Simulation summary

Compound	Symmetry	Functional	Remark	Result
Mg₅S₄Te	#119	HSE06 hybrid DFT	-	volume of the unit cell 492.3 Å³; number of formula units Z 2
CuIn₃	#11	PET-MAD-S 1.6 (machine-learned potential)	doubtful	cell volume V (8 atoms) 170.7 Å³
tetragonal dimanganese antimonide	-	rSCAN	-	unit cell volume 112.1 Å³; number of atoms in the cell 6; volume per atom 18.69 Å³
Ca₂TaO₃	#12	MACE-MPA-0 (machine-learned potential)	-	unit cell volume 152.0 Å³; number of atoms in the cell 12